DFT-HSE06 run on hexagonal lanthanum(III) oxide (space group P-3m1), Zr(La)-Sr(La) complex (remark: the host may rearrange around Sr_La–Zr_La(+1)) finished: net magnetic moment of the defect with charge +1 = 1 μ_B
HSE03+SOC run on octafluoronaphthalene (C10F8) finished: theoretical electronic band gap = 3.84 eV
r2SCAN+rVV10 run on WMo2Te2Se2S2 (space group P3m1) finished: imaginary part of the dielectric constant due to interband transitions at 3 eV = 13, imaginary part of the dielectric constant due to interband transitions at 5 eV = 12
DFT-r2SCAN run on HfTi3Mn8 (space group P3m1) finished: average QTAIM charge of Hf = 1.18 e, average QTAIM charge of Ti = 1.17 e, average QTAIM charge of Mn = -0.59 e